First-principles data

Calculations on Cs₄NaAg₃F₁₂ (I4/mmm) with r2SCAN yield a convex hull distance ΔE_hull of 0.0 meV atom⁻¹, a crystal binding energy relative to isolated atoms of 3.38 eV/atom and a crystallographic density D_x of 5.25 g/cm³. With HSE06, we obtain for monoclinic Ba₂BiTaO₆ ((010) plane strained biaxially by +3%) a cell volume per atom of 16 Å³/atom. With HSE06, we obtain for a random alloy of Cu2ZnSi0.625Ge0.375S4 (Pmn21) a calculated band-gap energy (incl. SOC) of 2.19 eV and a calculated band gap bowing parameter of 0.63 eV. Calculations on TiVGe (I4/mmm) with PBEsol yield an electronic density of states near the Fermi level (within about 0.2 eV) of 0.571 states/eV per atom, an arithmetic mean of the Voigt and Reuss shear moduli of 64.78 GPa, a Young's modulus E in the Hill approximation of 171.6 GPa, a direction-averaged Drude plasma frequency of 3.803 eV, a Drude plasma frequency for light polarized in the basal plane of 4.012 eV and a c-axis Drude plasma frequency of 3.348 eV.